crystal  symmetry  system  method  remark  result
GaIr2LaCa  Imm2, orthorhombic  -  DFT (r2SCAN)  -  cell volume per atom 21.3 Å³ per atom
Sc4Y  C2/m, monoclinic  neutral Y-on-Sc antisite defect, supercell of 30 atoms, under yttrium-rich conditions  r2SCAN+D3(BJ)  -  ΔE_f 0.17 eV
Os3Re  Pm-3m, cubic  -  DFT (r2SCAN)  -  shear modulus μ 249 GPa; Young's modulus of elasticity 622 GPa
SnThK2SeS3  Pm, monoclinic  -  hybrid DFT (HSE06)  doubtful: it includes the strain energy of another functional's geometry  mixing energy relative to K2ThSnSe4 and K2ThSnS4 in the P2/m structure 9.417 meV atom⁻¹
ZnSb2S  R3m  -  rVV10  -  modulus of rigidity (Hill average) 15.40 GPa; polycrystalline Young's modulus (Hill) 39.91 GPa; c11 84.24 GPa; c12 27.86 GPa; c13 17.72 GPa
AuFe8  Immm, orthorhombic  spin polarization neglected  hybrid DFT (HSE06)  doubtful: it includes the strain energy of another functional's geometry  ΔE relative to the FM-initialized calculation 2065 meV per Fe atom
vaterite CaCO3 (Ama2 model)  -  -  DFT (r2SCAN)  -  calculated direct band gap 5.67 eV
KH2Cl3  C2/c, monoclinic  -  DFT (r2SCAN)  -  average Bader volume of K 22.5 Å3; average Bader volume of H 3.0 Å3; average Bader volume of Cl 35.1 Å3